At the Stillinger-Weber (force field) level, Zn5Hg3S6Se2 (P3m1) shows a shear modulus (Hill average) of 26.47 GPa, a Young's modulus (Hill average) of 71.41 GPa, an elastic constant C11 of 112.8 GPa, an elastic constant C12 of 60.20 GPa, an elastic constant C13 of 59.13 GPa and an elastic constant C33 of 126.0 GPa.
According to PET-OMat-S (machine-learned potential), Ga2In2As3Sb (P3m1) has a shear modulus (Hill average) of 23.91 GPa, a Young's modulus (Hill average) of 61.31 GPa, an elastic constant C11 of 75.86 GPa, an elastic constant C12 of 32.14 GPa, an elastic constant C13 of 27.20 GPa and an elastic constant C33 of 98.99 GPa.
At the SevenNet-0 (machine-learned potential) level, FeMn7 (I4/mmm) shows a shear modulus (Hill average) of 50.94 GPa, a Young's modulus (Hill average) of 142.2 GPa, an elastic constant C11 of 242.4 GPa, an elastic constant C12 of 209.7 GPa, an elastic constant C13 of 221.0 GPa and an elastic constant C33 of 258.5 GPa.
According to PET-OMat-S (machine-learned potential), NbHf2CN2 (I4mm) has a shear modulus (Hill average) of 148.4 GPa, a Young's modulus (Hill average) of 373.4 GPa, an elastic constant C11 of 452.9 GPa, an elastic constant C12 of 203.9 GPa, an elastic constant C13 of 126.6 GPa and an elastic constant C33 of 492.6 GPa.
At the PET-OMAD-S (machine-learned potential) level, SnPt2Ba2SbGe4 (Amm2) shows a shear modulus (Hill average) of 33.41 GPa, a Young's modulus (Hill average) of 87.28 GPa, a highest zone-centre vibration of the computed cell of 219.8 cm⁻¹, an energy of mixing from BaPtSnGe2 and BaPtSbGe2 in the I4mm structure of -3.591 meV/atom, a Poisson's ratio (Hill average) of 0.306 and a longitudinal speed of sound in a polycrystal of 3.723 km/s.
According to MACE-MPA-0 (machine-learned potential), RuHf2Ta2 (I4/mmm) has a shear modulus (Hill average) of 49.54 GPa, a Young's modulus (Hill average) of 134.8 GPa, an elastic constant C11 of 279.2 GPa, an elastic constant C12 of 114.6 GPa, an elastic constant C13 of 143.8 GPa and an elastic constant C33 of 156.4 GPa.
At the SevenNet-0 (machine-learned potential) level, NbNaCs2OH5 (I4mm) shows a shear modulus (Hill average) of 5.77 GPa, a Young's modulus (Hill average) of 14.83 GPa, an elastic constant C11 of 20.98 GPa, an elastic constant C12 of 5.95 GPa, an elastic constant C13 of 8.75 GPa and an elastic constant C33 of 15.20 GPa.
At the PET-OMAD-S (machine-learned potential) level, GaBa2SbO6 (Fm-3m) shows a shear modulus (Hill average) of 87.66 GPa, a Young's modulus (Hill average) of 219.0 GPa, an elastic constant C11 of 228.5 GPa, an elastic constant C12 of 104.0 GPa, an elastic constant C44 of 110.3 GPa and a Poisson's ratio (Hill average) of 0.249.
At the PET-OMat-S (machine-learned potential) level, NbHf2As (P4/mmm) shows a shear modulus (Hill average) of 62.39 GPa, a Young's modulus (Hill average) of 161.2 GPa, an elastic constant C11 of 215.7 GPa, an elastic constant C12 of 110.3 GPa, an elastic constant C13 of 73.59 GPa and an elastic constant C33 of 219.9 GPa.
According to PET-OMat-S (machine-learned potential), In5PSb4 (R3m) has a shear modulus (Hill average) of 18.47 GPa, a Young's modulus (Hill average) of 47.99 GPa, an elastic constant C11 of 68.42 GPa, an elastic constant C12 of 28.81 GPa, an elastic constant C13 of 20.91 GPa and an elastic constant C33 of 80.38 GPa.
According to GGA-PBEsol, La2Te2HF (P-6m2) has a shear modulus (Hill average) of 43.65 GPa, a Young's modulus (Hill average) of 108.8 GPa, an elastic constant C11 of 131.8 GPa, an elastic constant C12 of 50.83 GPa and an elastic constant C13 of 41.08 GPa.
At the PET-OMat-S (machine-learned potential) level, NiPtZr2 (Amm2) shows a shear modulus (Hill average) of 43.24 GPa, a Young's modulus (Hill average) of 118.4 GPa, a Poisson's ratio (Hill average) of 0.369, a longitudinal speed of sound in a polycrystal of 4.564 km/s, a transverse speed of sound in a polycrystal of 2.081 km/s and an elastic Debye temperature of 265.8 K.
According to MACE-MPA-0 (machine-learned potential), Pt2Rh3Al5 (P4/mmm) (remark: doubtful: the cell is unstable against strain in DFT) has a shear modulus (Hill average) of 43.02 GPa, a Young's modulus (Hill average) of 120.0 GPa, an elastic constant C11 of 200.2 GPa, an elastic constant C12 of 180.7 GPa, an elastic constant C13 of 179.0 GPa and an elastic constant C33 of 228.5 GPa.
According to SevenNet-0 (machine-learned potential), PbLiCl3 (Pm) has a shear modulus (Hill average) of 4.77 GPa, a Young's modulus (Hill average) of 12.60 GPa, a Poisson's ratio (Hill average) of 0.320, a longitudinal speed of sound in a polycrystal of 2.304 km/s, a transverse speed of sound in a polycrystal of 1.186 km/s and an elastic Debye temperature of 125.4 K.
At the PET-MAD-S 1.6 (machine-learned potential) level, Hg2Cd3S5 (Imm2) shows a shear modulus (Hill average) of 13.17 GPa, a Young's modulus (Hill average) of 36.72 GPa, a highest zone-centre vibration of the computed cell of 284.0 cm⁻¹, a Poisson's ratio (Hill average) of 0.394, a longitudinal speed of sound in a polycrystal of 3.604 km/s and a transverse speed of sound in a polycrystal of 1.506 km/s.
According to Stillinger-Weber (force field), HgCd2SeTe2 (I-4m2) has a shear modulus (Hill average) of 20.48 GPa, a Young's modulus (Hill average) of 53.46 GPa, a Poisson's ratio (Hill average) of 0.305, a longitudinal speed of sound in a polycrystal of 3.320 km/s, a transverse speed of sound in a polycrystal of 1.757 km/s and an elastic Debye temperature of 184.8 K.